AFQMC gives rock-salt BN a volume of the unit cell of 42.42 Å³, a number of atoms in the cell of 8 and a volume per atom of 5.302 Å³. r2SCAN meta-GGA predicts that Li2Ta2TeSe3 in P3m1 has a cell volume of 153.2 Å³ and a number of formula units Z of 1.